Calculated properties

formula & space group & system & method & remark & result & experiment \\
\hline
Cu(001) on Pd2Si(11−21) (Fe2P structure) & - & - & r²SCAN+rVV10 & - & W$_{sep}$ 2.95 J/m2; min(W$_{sep}$, 2γ_metal) 2.95 J/m2; equilibrium wetting angle θ$_{eq}$ 63 degrees; interface spacing 1.67 Å & - \\
InN & F-43m & In on N's site, in equilibrium with the phases into which the crystal would decompose & r²SCAN with HSE06 band edges & further charges may be stable & ΔE$_{f}$(q = +1) with the Fermi energy at the VBM 2.12 eV; ΔE$_{f}$(q = 0) with the Fermi energy at the VBM 2.59 eV & - \\
barium platinum titanium oxide (Ba$_{4}$PtTi$_{2}$O$_{10}$) & Cmce & Pt vacancy defect & HSE06 & - & charge-state transition level (4-/3-) referenced to the VBM 1.07 eV; charge-state transition level (4-/3-) under the CBM 2.64 eV & - \\
lithium bismuth cadmium fluoride (LiBiCdF$_{6}$) & P$\bar{3}$1c & - & r2SCAN & - & volume 14.1 Å^3/atom & - \\
intermetallic Pt$_{4}$Rh$_{2}$NiAl$_{7}$ & C2/m & - & HSE06 & - & computed E$_{g}$ 0.00 eV & - \\
copper phosphide (CuP$_{15}$) & P$\bar{1}$ & - & r²SCAN+rVV10 & - & 11 component of the elastic stiffness tensor in Voigt notation 59.0 GPa; 12 component of the elastic stiffness tensor in Voigt notation 33.3 GPa; 13 component of the elastic stiffness tensor in Voigt notation 7.0 GPa; 22 component of the elastic stiffness tensor in Voigt notation 147 GPa; 23 component of the elastic stiffness tensor in Voigt notation 16.6 GPa; 33 component of the elastic stiffness tensor in Voigt notation 42.1 GPa & - \\
cubic SrF2 & Fm-3m & - & PBEsol & - & longitudinal wave velocity v$_{l}$ 5.22 km/s; v$_{T}$ 2.81 km/s; θ$_{D}$ 372 K & longitudinal speed of sound = 5.228 km/s (260 K, Hill average of single-crystal elastic constants), transverse speed of sound = 2.844 km/s (fluorite, 300 K, Hill average of single-crystal constants, ultrasonic pulse), Debye temperature = 378 K (cubic, single crystal) \\
LaCrO4Cl & C2/m & - & r2SCAN & - & computed smallest valence-to-conduction band separation at the same k-point 2.21 eV & - \\
Cd2GeS4 & I-42m & - & TASK & - & computed TASK lowest direct band gap minus fundamental band gap 0.15 eV & - \\
cubic CdRbF$_{3}$ & Pm$\bar{3}$m & - & r2SCAN & - & shear elastic modulus 26.4 GPa; modulus of elasticity 69.9 GPa; transverse contraction ratio 0.32; ρ$_{calc}$ 4.92 g/cm^3; bulk modulus 65.8 GPa; universal elastic anisotropy index 0.99 & shear modulus = 25.7 GPa, Poisson's ratio = 0.316 (cubic perovskite, 298 K, Hill average of single-crystal elastic constants, ultrasonic pulse), density = 4.971 g/cm³ (perovskite (cubic), 298 K, X-ray), bulk modulus = 61.4 GPa (adiabatic) \\
Sr2Sn(OH)8 & P21/c & - & r2SCAN & - & V$_{zz}$ at the Sr nucleus -5.89 ×10²¹ V/m²; asymmetry parameter of the electric field gradient at Sr 0.40; Sr quadrupolar coupling constant C$_{Q}$ (absolute value) 43.5 MHz; highest pure quadrupole resonance frequency of strontium 7.15 MHz; V$_{zz}$ at the Sn nucleus -4.02 ×10²¹ V/m²; asymmetry parameter of the electric field gradient at Sn 0.94 & - \\
intermetallic MnFeGa$_{2}$ & P4/mmm & - & time-dependent r²SCAN & - & TDDFT principal electron energy-loss peak position 17.5 eV & - \\
Cd2Pb2SeTe3 & P3m1 & - & BEEF-vdW & - & effective mass of electrons 0.24 m_0 & - \\
melt-quenched amorphous Ge$_{33}$Te$_{47}$Se$_{20}$ (at.%) & - & - & r²SCAN+rVV10 & a learned potential made the glass & isochoric specific heat capacity from harmonic phonons at 500 K 0.247 J/(g K); isochoric specific heat capacity from harmonic phonons at 600 K 0.248 J/(g K) & - \\
zinc manganese selenide (Zn$_{3}$MnSe$_{4}$) & P$\bar{4}$3m & - & HSE06 & - & computed E$_{g}$ 2.47 eV & - \\
potassium thallium nickel fluoride (K$_{2}$TlNi$_{3}$F$_{12}$) & R$\bar{3}$m & - & r²SCAN+U & - & density of states at the Fermi level 0.027 per eV per atom & - \\